FeV2Se4 (Cm) was studied in r²SCAN+U and HSE06 (remark: signs depend on the cell's orientation), where its piezoelectric modulus e11 equals -0.35 C/m², its piezoelectric modulus e12 equals -0.10 C/m², its piezoelectric modulus e13 equals -0.09 C/m², its piezoelectric modulus e14 equals 0.14 C/m², its piezoelectric modulus e15 equals -0.28 C/m² and its piezoelectric modulus e16 equals -0.34 C/m².